monoclinic Ba1 Hg1 O6 Os1 (C2, No. 5) was studied in r2SCAN, where its electron mass (normal to the bc plane) equals 4.6 m_e, its electron mass (along b) equals 13 m_e and its electron mass (along c) equals 45 m_e.